Computed values

AM05 predicts that nickel lithium antimonide (Ni4LiSb) (C2/m, monoclinic) (remark: doubtful: it includes the strain energy of another functional's geometry) has a formation energy of -0.2 eV/atom.

r²SCAN+rVV10 gives Ba2CrTaSe6 (C2/m) a formation energy of -1.5 eV/atom.

WC gives nickel phosphide (Ni8P) (I4/mmm, tetragonal) (remark: doubtful: it includes the strain energy of another functional's geometry) a formation energy of -0.1 eV/atom.

DFT-r2SCAN predicts that AlB2-type NbB2 (P6/mmm, hexagonal) has a formation energy of -0.8 eV/atom. Experiment gives it a formation enthalpy of -246.9 kJ/mol (hexagonal).